First-principles data

| Crystal | Space group | Theory | net magnetic moment [μB per formula unit] |
|---|---|---|---|
| zinc-blende GeC | F-43m | r²SCAN | 0.00 |
| CoO8Cl2 | R-3 | r2SCAN+SOC | 3.00 |